Computed values

- Pd₂SrBaAs₂ in P-3m1: r2SCAN+rVV10 theoretical bandgap energy 0.00 eV
- Ni₂Sm₂I in P6₃/mmc: DFT-r2SCAN crystal density 7.47 g/cc, energy relative to the most stable decomposition products 12 meV per atom, Fermi-level density of states 0.85 per eV per atom
- Fe₂ZrGe₂ in I4/mmm: DFT-r2SCAN crystal density 7.51 g/cc, energy relative to the most stable decomposition products 50 meV per atom, crystal binding energy relative to isolated atoms 4.91 eV/atom, Fermi-level density of states 0.27 per eV per atom
- GeSb₂Se₄ in R3m: r2SCAN + spin-orbit coupling (remark: The undoped crystal's own electrons and holes change the coefficient by 10 μV/K or more up to 10¹⁹ per cm³ at 300 K, up to 10²⁰ at 600 K and up to 10²⁰ at 900 K, and the second set's often at heavier doping and lower temperature too. Those values, of which some even have their sign reversed, hang on the gap, and on giving electrons and holes the same relaxation time. r2SCAN usually makes a gap too narrow. HSE06 gives these bands a gap of 0.08 eV) 300 K conductivity-to-relaxation-time ratio (undoped) 1.1 ×10¹⁸ per Ω m s, 600 K conductivity-to-relaxation-time ratio (undoped) 3.1 ×10¹⁸ per Ω m s, 900 K conductivity-to-relaxation-time ratio (undoped) 6.2 ×10¹⁸ per Ω m s
- B1 LaSe: PET-OMat (a learned potential that was trained on PBE), at its own relaxed structure and not DFT's E_form -1.99 eV/atom [measured: formation enthalpy = -398.5 kJ/mol (298.15 K, derived from measured atomisation enthalpy, Knudsen effusion mass spectrometry)]
- PtPd12Bi3 in P4/mmm, neutral Pd vacancy (site 1 of 5), 32-atom cell, from the pure elements: DFT-r2SCAN formation energy E_f 1.53 eV
- MgBa₂SbO₆ in R-3m: DFT-r2SCAN shortest Sb–O distance 1.95 Å, shortest Mg–O distance 2.05 Å, shortest Ba–O distance 2.86 Å
- TlCd₅O₇H₆F₅ in Pm: r2SCAN+rVV10 crystal density 5.97 g/cc, energy relative to the most stable decomposition products 26 meV per atom, crystal binding energy relative to isolated atoms 3.54 eV/atom
- MgNa₂H₄ in I4/mmm: DFT-PBEsol lowest optical phonon frequency at Γ (imaginary shown as negative) 99.71 cm⁻¹, average ε_∞ 3.503, static refractive index n(0) averaged over directions 1.872, n_e − n_o -0.021
- CuPd₅Sc₄ in P4/mmm: DFT-r2SCAN density of states at the Fermi energy 0.56 per eV per atom
- α-GaN, F–Fe defect pair (Fᵢ–Fe_{Ga}): DFT-HSE06 (remark: Fe_Ga–F_i(+1) can rearrange into a lower defect; Fe_Ga–F_i can rearrange into a lower defect; shallow levels aren't counted) most positive stable net charge 1 e
- Ba2AgZn4Ga3 in P-4m2, neutral Zn vacancy, site 2g at 0 0.5 0.88, Zn-rich: DFT-r2SCAN formation energy before relaxation 1.15 eV, variation of the total magnetic moment 0.0 μB
- Ti2Ni in I4/mmm: DFT-r2SCAN E_form -0.28 eV/atom [measured: Ti2Ni (Fd-3m): formation enthalpy = -20 kcal/mol (298 K)]
- U₂AcK₃Te₆ in C2/m: r2SCAN+rVV10 electron density-of-states effective mass 0.69 m₀, effective conduction band density of states (300 K) 1.4e+19 per cm³, energy of the next same-spin conduction band above the lowest conduction band 0.22 eV, absolute energy difference between the majority- and minority-spin conduction band edges 0.30 eV, effective hole mass 8.7 m₀, m_dh* 10 m₀
- BiAsTe₃ in P2₁/m, (100) facet, Te-terminated, with AsTe beneath, from the bulk band edges: DFT-HSE06 surface IP 5.31 eV
- PtRu₂Ti₃ in P4/mmm: DFT-r2SCAN volume-specific absorption cross-section σ_abs/V of a small sphere in H₂O (400–700 nm) 8.3 μm²/μm³, volume-specific absorption cross-section σ_abs/V of a small sphere in H₂O (700–1350 nm) 4.7 μm²/μm³
- InIrRh₂B in P4/mmm: DFT-r2SCAN Rh 4d electron count per atom (filled states) 8.3, centre of gravity of the occupied Rh 4d states with respect to the Fermi energy -2.75 eV, Ir 5d electron count per atom (filled states) 8.0, centre of gravity of the occupied Ir 5d states with respect to the Fermi energy -3.03 eV, In 5s electron count per atom (filled states) 1.1, centre of gravity of the occupied In 5s states with respect to the Fermi energy -6.56 eV
- VCrIr6 in P-6m2: DFT-r2SCAN V_zz(V) -1.50 ×10²¹ V/m², EFG asymmetry (V) 0.00, absolute value of eQV_zz/h at the vanadium nucleus 1.89 MHz, highest pure quadrupole resonance frequency of vanadium 0.405 MHz, V_zz(Cr) -0.82 ×10²¹ V/m², EFG asymmetry (Cr) 0.00
- scheelite-type ReNaO₄, n-type carriers: r2SCAN + spin-orbit coupling Seebeck coefficient S at T = 900 K and doping concentration 1e+18 cm⁻³ -773 μV K⁻¹, Seebeck coefficient S at T = 900 K and doping concentration 1e+19 cm⁻³ -575 μV K⁻¹, Seebeck coefficient S at T = 900 K and doping concentration 1e+20 cm⁻³ -377 μV K⁻¹, Seebeck coefficient S at T = 900 K and doping concentration 1e+21 cm⁻³ -184 μV K⁻¹
- Ti₂MgO₅ in C2/c, holes: HSE06 + spin-orbit coupling Seebeck coefficient S at room temperature and doping concentration 1e+18 cm⁻³ 683 μV K⁻¹, Seebeck coefficient S at room temperature and doping concentration 1e+19 cm⁻³ 485 μV K⁻¹, Seebeck coefficient S at room temperature and doping concentration 1e+20 cm⁻³ 290 μV K⁻¹, Seebeck coefficient S at room temperature and doping concentration 1e+21 cm⁻³ 129 μV K⁻¹
- ZnBaF₄ in Cmc2₁: RPBE K_0 49 GPa
- Y₈SiSe₃S₃ in R-3m: DFT-r2SCAN Y 4d electron count per atom (filled states) 2.1, Si 3p electron count per atom (filled states) 3.2, centre of gravity of the occupied Si 3p states with respect to the Fermi energy -2.15 eV, Se 4p electron count per atom (filled states) 4.6, centre of gravity of the occupied Se 4p states with respect to the Fermi energy -4.83 eV, S 3p electron count per atom (filled states) 4.6
- PdTiGe in P-62m: DFT-r2SCAN centroid of the Ti-projected phonon DOS 196 cm⁻¹, centroid of the Pd-projected phonon DOS 133 cm⁻¹, centroid of the Ge-projected phonon DOS 192 cm⁻¹
- amorphous Ta50Hf35Nb15 oxide: r2SCAN+rVV10 (remark: a learned potential made the glass) mass per unit volume 7.805 g/cc, Young's modulus of elasticity 119.115 GPa, cation coordination number (mean) 6.033, bond length averaged over all bonds 2.025 Å, formation energy -3.223 eV/atom